Computed values

WPd2Ag (P4/mmm) by DFT (r2SCAN) -> Fermi-level DOS projected onto W 5d orbitals (per eV per W atom) 0.87, Fermi-level DOS projected onto Pd 4d orbitals (per eV per Pd atom) 0.24, Fermi-level DOS projected onto Ag 4d orbitals (per eV per Ag atom) 0.066
Na2USn2S6 (C2/m) by r2SCAN+rVV10 -> main component Vzz of the EFG tensor at Na 0.161 ×10²¹ V/m², asymmetry parameter of the electric field gradient at Na 0.64, modulus of the sodium nuclear quadrupole coupling e²Qq/h 0.405 MHz, highest Na NQR frequency 0.216 MHz, main component Vzz of the EFG tensor at Sn 4.00 ×10²¹ V/m², asymmetry parameter of the electric field gradient at Sn 0.03
Tl2Si2O5 (P63/mmc, #194) by hybrid DFT (HSE06) -> net magnetic moment μ 0.00 Bohr magnetons per atom
GaSc2B2 (P4/mbm, #127) by DFT (r2SCAN) -> mean atomic volume 13.3 Å³ per atom
RbCl3 (P-1, #2) by DFT (r2SCAN) -> theoretical minimum direct energy gap 2.605 eV
Ga2Ir3Ta (P4/mmm, #123) by DFT (r2SCAN) -> colour parameter L* 78, CIE 1976 a* coordinate -6, b* value 7, C* value in CIELAB color space 10
PdNiLa3 (P21/m, #11) by DFT (r2SCAN) -> Fermi-level DOS projected onto La 5d orbitals (per eV per La atom) 0.95, Fermi-level DOS projected onto La 4f orbitals (per eV per La atom) 0.089, Fermi-level DOS projected onto Ni 3d orbitals (per eV per Ni atom) 0.33, Fermi-level DOS projected onto Pd 4d orbitals (per eV per Pd atom) 0.13
Ca2Rb3Br6F (I4/mmm, #139) by r2SCAN+rVV10 -> hull distance 54 meV per atom, E_coh per atom 3.76 eV per atom, density ρ 3.35 g cm⁻³
Sr2ZrSnO6 (C2/m) by r2SCAN+D3(BJ)-ATM -> minimum optical phonon frequency ω_min at the Γ point (imaginary modes negative) 70.60 cm^-1, mean electronic dielectric constant ε∞ 4.001, n∞ (orientational average) 2.000
VTaGe (Imma, #74) by DFT (PBEsol) -> Debye characteristic temperature from elastic data 383.7 K
BaSi6N8 (Imm2, #44), nitrogen vacancy, crystallographic site 4c, frac. coords. [0.22, 0, 0.54] by r2SCAN with HSE06 band edges -> emission bandwidth at 300 K for hole capture by a center of charge 0 0.60 eV
K2NiF4-type C2S, lithium at the calcium position, in the growth limit that most favours this defect by r2SCAN with HSE06 band edges (remark: further charges may be stable) -> formation energy at the VBM for charge state +1 2.58 eV, formation energy at the VBM for charge state 0 2.06 eV, formation energy at the VBM for charge state -1 2.99 eV
TiNa2CsBr6 (P1, #1) by r2SCAN+U+rVV10 -> theoretical band gap 1.69 eV
GaPt2Mg3Ca2 (Cm, #8) by DFT (r2SCAN) -> Pt 5d orbital occupancy per atom 9.4, EF-referenced center of mass of the occupied Pt 5d partial DOS -3.36 eV, Ga 4s orbital occupancy per atom 1.6, EF-referenced center of mass of the occupied Ga 4s partial DOS -6.24 eV, Ga 4p orbital occupancy per atom 2.9, EF-referenced center of mass of the occupied Ga 4p partial DOS -2.59 eV
Sr2Au5Zn5 (Pmmm) by DFT (r2SCAN) -> ε2^inter(3 eV) 4.4, ε2^inter(5 eV) 5.4
Cs2NaAu3C6N6 (P63/mmc, #194) by DFT (r2SCAN) (remark: without LO-TO splitting) -> highest optical phonon frequency at Γ 2225 cm^-1
ZnBa2Se3(001) surface (Pnma, #62), outermost layer Ba, subsurface Se, from the bulk band edges by hybrid DFT (HSE06) -> surface IP 4.56 eV
AlMgCu2Se4 (I-42m, #121) by DFT (r2SCAN) -> formation energy -0.77 eV per atom
Ag2CsCl3 (Immm, #71) by hybrid DFT (HSE06) -> theoretical direct gap Eg^dir 3.72 eV, theoretical E_gap with SO coupling 3.02 eV
Zn17Mg2 (R-3m, #166) by DFT (r2SCAN) -> Zn 3d orbital occupancy per atom 10, EF-referenced center of mass of the occupied Zn 3d partial DOS -8.01 eV
HfZrO4 (P-1), electrons by HSE06 + SOC -> maximum power factor per unit relaxation time (PF/τ) at 300 K 7.2 ×10¹⁰ W/(m K² s), maximum power factor per unit relaxation time (PF/τ) at 600 K 19 ×10¹⁰ W/(m K² s), maximum power factor per unit relaxation time (PF/τ) at 900 K 31 ×10¹⁰ W/(m K² s)
MoKCs2F6 (Fm-3m, #225) by r2SCAN+U -> hull distance 0.0 meV per atom, density ρ 4.36 g cm⁻³; vs measured: density 4.32 g/cm³ (elpasolite, powder)
PtNi3Si4 (P21/m, #11) by DFT (r2SCAN) -> plasma frequency 4.6 eV, r.m.s. band velocity at the Fermi level 0.62 ×10⁶ m/s, electron–phonon coupling-weighted log-average phonon energy ħω_log 20 meV, root-mean-square phonon energy ħω_2 weighted by electron–phonon coupling 26 meV, λ⟨ω²⟩ 200 meV², median phonon energy weighted by α²F(ω)/ω 19 meV
orthorhombic tungsten diphosphide, bismuth at the tungsten position, 1/12 substitution by DFT (PBEsol) -> substitutional energy 5.29 eV
TiAlO3 (R32, #155) by hybrid DFT (HSE06) -> theoretical direct gap Eg^dir 1.23 eV
LaAu3Ga4 (P4/mmm) by DFT (r2SCAN) -> ε2^inter(3 eV) 13, ε2^inter(5 eV) 5.7
Ta4Ti (R-3m, #166), biaxial ε∥ = -2.4%, (0001) plane by DFT (r2SCAN) (remark: without LO-TO splitting) -> highest optical phonon frequency at Γ 194 cm^-1
Cu8O7 (Cm) by DFT (r2SCAN) -> phonon free energy Fph(50 K) 58 meV per atom, phonon free energy Fph(100 K) 55 meV per atom, phonon free energy Fph(200 K) 44 meV per atom, phonon free energy Fph(298 K) 24 meV per atom, phonon free energy Fph(600 K) -75 meV per atom, phonon free energy Fph(1000 K) -262 meV per atom
half-Heusler SnAuY (F-43m, #216) by DFT (r2SCAN) -> mean phonon frequency 122 cm^-1, Debye temperature from the mean phonon frequency 234 K, maximum phonon gap width Δω_max 24 cm^-1, zero-point vibrational energy 22.6 meV per atom, specific heat capacity at constant volume cV (T = 298 K) 0.179 J/(g K)
BaSi6ON8 (Imm2, #44), manganese at the silicon position, 8e site (0.2, 0.34, 0.97) by r2SCAN with HSE06 band edges -> acceptor ionization energy (0/−1) 2.41 eV, (0/−1) acceptor level below the conduction band 3.22 eV, (−1/−2) double acceptor level above the valence band 3.13 eV, (−1/−2) double acceptor level below the conduction band 2.50 eV, (−2/−3) triple acceptor level above the valence band 5.43 eV
SiSb (C2/m, #12) by r2SCAN+rVV10 shifted to the HSE06 gap -> theoretical offset of the absorption onset above the band gap 0.46 eV, optical absorption edge at 10 μm⁻¹ (direct transitions only) 2.05 eV, absorption coefficient at 589 nm from direct transitions 11 per μm, ideal PCE at 0.5 μm absorber thickness (direct transitions only) 20.1 %
Ba7B4Se13 (C2/c) by r2SCAN+rVV10 -> compression modulus 33 GPa